First-principles data

Co1 Mg1 Te2 (space group I-42d) by r²SCAN+rVV10 → highest magnetic moment on any atom 2.29 μ_B, J_s 0.00 T, ferromagnetic stabilization energy relative to the lowest competing magnetic order -105 meV per magnetic atom
NbFeSb half-Heusler by PBEsol → formation energy from the elements -0.42 eV per atom
Cl1 Hf1 In1 S4 (space group Pmmn) by r²SCAN+rVV10 → effective mass of electrons 0.60 m₀
Cu1 Sr1 (space group Cmcm), wavelength: 555, thickness: 10 by PBEsol, for the best-conducting or the mean polarisation → E_pl of the lowest plasmon mode (best-conducting or average polarization) 6.51 eV